crystal, symmetry, system, theory, remark, result
NO4Y, Pcca, mobile electrons, HSE06+SOC, "The electrons are so heavy that they may hop rather than move in bands, which the calculation assumes", Seebeck coefficient at 900 K (doping 1e+18 per cm³) -850 μV/K; Seebeck coefficient at 900 K (doping 1e+19 per cm³) -652 μV/K; Seebeck coefficient at 900 K (doping 1e+20 per cm³) -453 μV/K; Seebeck coefficient at 900 K (doping 1e+21 per cm³) -253 μV/K
Cu2HgIn2S5, Cm, "iron atom occupying a copper lattice site, Wyck. 2a, frac. coords. 0 0 0", r²SCAN with HSE06 band edges, further charges may be stable, transition level above valence band (+2/+1) 0.04 eV; transition level below conduction band (+2/+1) 0.71 eV
Sr2InNbO6, P21/c, Dy on Sr's site, hybrid DFT (HSE06), 4f levels left out, transition level above valence band (+1/0) 4.44 eV; transition level below conduction band (+1/0) 0.84 eV
BaLa4Dy4Ru6, P4/mmm, -, DFT (r2SCAN), -, density 7.80 g/cm³; energy above competing phases 91 meV/atom; states at Fermi level 0.74 per eV per atom
Mg2O4Pd, Cmmm, -, GW (G₀W₀@r²SCAN), -, calculated band gap 3.8 eV
Fr2KLuI6, Fm-3m, -, r²SCAN+rVV10, -, energy above hull 29 meV/atom; density 4.92 g/cm³; formation energy with spin-orbit coupling -1.641 eV/atom
Y3PdSn3, C2/m, -, DFT (r2SCAN), -, bulk modulus 79 GPa
MnPd2, Pnma, -, DFT (r2SCAN), -, rms displacement along one axis at 298 K (Mn) 0.081 Å; rms displacement along one axis at 298 K (Pd) 0.076 Å